Computed values

TaVMoCu [F-43m] was studied in PBEsol, where its lowest optical phonon at the zone centre (negative if imaginary) equals 150.8 cm⁻¹.